Simulation summary

| Crystal | Symmetry | System | Method | Result | measured |
|---|---|---|---|---|---|
| AlPt<sub>15</sub>Sn<sub>4</sub> | P4/mmm, no. 123 | - | r2SCAN | mean net atomic charge of Pt from Bader analysis -0.47 e; mean net atomic charge of Al from Bader analysis 2.15 e; mean net atomic charge of Sn from Bader analysis 1.24 e | - |
| K2MgTe2 | Ibam | - | HSE06 | theoretical smallest direct gap 3.41 eV; theoretical SOC-corrected band gap 3.16 eV | - |
| platinum diselenide (PtSe<sub>2</sub>) | R-3m, no. 166 | 2 GPa | r2SCAN+D3(BJ) | cell length a 3.670 Å; c 16.58 Å; density 9.092 g cm⁻³; nearest-neighbor distance averaged over all atoms 2.499 Å; minimum distance from Se to its nearest neighbors 2.499 Å; distance from Se to its farthest first-shell neighbor 2.499 Å | PtSe2 (P-3m1) at ambient pressure: density 9.53 g/cm³ |
| Cl<sub>5</sub>MgMnRb | C2/c, no. 15 | - | r2SCAN+U+rVV10 | T<sub>N</sub> 1.5 K; T<sub>MF</sub> 2.2 K; T<sub>CW</sub> -2.6 K; total magnon bandwidth W<sub>mag</sub> 0.25 meV; spin-wave velocity along the fastest direction 0.17 km s⁻¹; lowest spin-wave speed c<sub>min</sub> 0.07 km s⁻¹ | - |